{"formula": "Ta2MnFe5B2", "sg": "P4/mbm", "xc": "r²SCAN", "mean atoms-in-molecules (AIM) basin volume for Ta [Å3]": 12.7, "mean atoms-in-molecules (AIM) basin volume for Mn [Å3]": 11.2, "mean atoms-in-molecules (AIM) basin volume for Fe [Å3]": 11.2, "mean atoms-in-molecules (AIM) basin volume for B [Å3]": 8.3}
{"formula": "SnSO4", "sg": "Pnma", "case": "electrons", "xc": "HSE06 + spin-orbit coupling", "Seebeck coefficient at 600 K and a carrier concentration of 1e+18 cm⁻³ [μV/K]": -650, "Seebeck coefficient at 600 K and a carrier concentration of 1e+19 cm⁻³ [μV/K]": -452, "Seebeck coefficient at 600 K and a carrier concentration of 1e+20 cm⁻³ [μV/K]": -260, "Seebeck coefficient at 600 K and a carrier concentration of 1e+21 cm⁻³ [μV/K]": -107}
{"formula": "dihafnium sulfide (Hf₂S)", "sg": "P6₃/mmc, #194", "case": "tellurium atom occupying a sulfur lattice site, substitution level 1/8", "xc": "r²SCAN", "cell length a [angstrom]": 3.399, "unit-cell edge length c [angstrom]": 11.87, "avg. dopant–NN distance (6 neighbors) [angstrom]": 2.781, "volume change per atom [%]": 2.825}
{"formula": "Na3Li29Cu10Al22", "sg": "I-43m", "xc": "r²SCAN", "energy width ΔE of the transparent range above the lowest plasmon resonance [eV]": 0.00, "hyperbolic window width ΔE [eV]": 0.00, "C*ab": 34, "CIE 1976 lightness (L*)": 62, "a*": 27, "b* (yellowness/blueness)": -21}
{"formula": "Fr₃AmSb₂O₆", "sg": "P-3m1, #164", "xc": "r²SCAN", "theoretical smallest direct gap [eV]": 0.71, "theoretical SOC-corrected band gap [eV]": 0.33}
{"formula": "K₂Cu₅Te₅", "sg": "Cmcm, #63", "xc": "r²SCAN+rVV10", "G [GPa]": 14.6, "Young's modulus E [GPa]": 38.0, "Poisson's ratio": 0.30, "D_calc [g/cm3]": 5.70, "bulk modulus (K) [GPa]": 30.8, "universal anisotropy": 0.82}
{"formula": "ordered ZnTe₀.₂₅Se₀.₇₅", "sg": "P-43m, #215", "xc": "HSEsol", "remark": "the crystal is unstable", "reaction energy ΔE_rxn for decomposition releasing Se(s) [eV per Se atom]": 1.673}
{"formula": "Ga7P3As2Sb2", "sg": "R3m", "xc": "GGA-PBEsol", "elastic stiffness constant C44 [GPa]": 35.98, "ν_VRH": 0.247, "Vickers hardness (empirical model) [GPa]": 6.185, "longitudinal wave speed cL in a polycrystal [km/s]": 4.941, "transverse acoustic velocity vT in polycrystalline form [km/s]": 2.864, "Debye temperature from elastic constants [K]": 332.1}
{"formula": "Sr2Au4AgSn3", "sg": "P-4m2", "case": "+1% biaxial strain in the (001) plane", "xc": "PET-OMat-S (machine-learned potential)", "atomic volume [A^3/atom]": 25.5}
{"formula": "MgCl₂(0001) on top of hexagonal MoS₂(0001), fit 2", "xc": "r²SCAN+rVV10 with HSE06 band edges", "Ev(MgCl₂) - Ev(MoS₂) [eV]": -3.25, "Ec(MgCl₂) - Ec(MoS₂) [eV]": 2.31}
{"formula": "Hg₄ZnSSe₄", "sg": "R3m, #160", "xc": "GGA-PBEsol", "lowest Γ-point phonon frequency excluding acoustic modes (imaginary reported as negative) [1/cm]": 18.10}
{"formula": "Nb2RuNiSn2", "sg": "I-42d", "xc": "r²SCAN", "me* [mₑ]": 0.71}
{"formula": "NiPt₂AgAl₄", "sg": "Pmmm, #47", "xc": "HSE", "theoretical band gap Eg [eV]": 0.00}
{"formula": "MgCd5ZnTe7", "sg": "R3m", "xc": "MACE-MPA-0 (machine-learned potential)", "lowest Γ-point phonon frequency excluding acoustic modes (imaginary reported as negative) [1/cm]": 15.72}
{"formula": "NdBi2O4I", "sg": "P4/mmm", "case": "I vacancy, in the growth that favours it most", "xc": "r²SCAN with HSE06 band edges", "midgap formation energy [eV]": -0.53}
{"formula": "Be₂Si₂AsP₃", "sg": "C2, #5", "case": "600 K", "xc": "r²SCAN", "cutoff frequency for 50% of the phonon heat transport [1/cm]": 86, "cutoff frequency for 90% of the phonon heat transport [1/cm]": 183}
{"formula": "hafnon (hafnium(IV) silicate)", "case": "complex of a fluorine atom occupying an oxygen lattice site and a titanium atom occupying a hafnium lattice site", "xc": "r²SCAN", "E_bind (positive = bound) for F_O[+1] + Ti_Hf[0] → (F_O-Ti_Hf)[+1] [eV]": 0.26, "E_bind (positive = bound) for F_O[+1] + Ti_Hf[-1] → (F_O-Ti_Hf)[0] [eV]": 0.82, "E_bind (positive = bound) for F_O[0] + Ti_Hf[-1] → (F_O-Ti_Hf)[-1] [eV]": 1.09}
{"formula": "BNbO4", "sg": "F-43m", "xc": "HISS+SOC", "theoretical band gap Eg [eV]": 6.87}
{"formula": "HfNi9Si2", "sg": "P4/mmm", "xc": "r²SCAN", "unscreened Drude plasma frequency ħω_p [eV]": 2.25, "ħω of the lowest plasmon [eV]": 18.83, "negative of the ratio of the real to the imaginary part of the permittivity at 633 nm": 0.33, "solar absorptance of an opaque sample [%]": 39, "visible light transmission (VLT) through a 10 nm film [%]": 19, "spectral width of the indefinite-permittivity range [eV]": 0.00}
{"formula": "CaZnSbH", "sg": "P3m1, #156", "xc": "HSE", "theoretical band gap Eg [eV]": 1.55}
{"formula": "Cr2InAs3", "sg": "Pmn21", "xc": "r²SCAN+rVV10", "D_calc [g/cm3]": 6.08, "formation energy ΔEcp relative to the most competing phases [meV atom⁻¹]": 80, "E_coh per atom [eV/atom]": 3.53, "total DOS at the Fermi energy [per eV per atom]": 0.17}
{"formula": "triiron tetraoxide (Fe₃O₄)", "sg": "C2/m, #12", "xc": "r²SCAN+U", "theoretical smallest direct gap [eV]": 0.88}
{"formula": "PbSnS2", "sg": "R-3m", "xc": "r²SCAN", "atomic volume [A^3/atom]": 25.7}
{"formula": "Cu₃Ga₃Te₄Se₂", "sg": "C2, #5", "case": "nitrogen atom occupying a selenium lattice site, Wyck. 4c, x/a = 0.16, y/b = 0.75, z/c = 0.66", "xc": "r²SCAN+rVV10 with HSE06 band edges", "(-1/0) CTL above the VBM [eV]": 0.03, "(-1/0) CTL below the CBM [eV]": 1.28}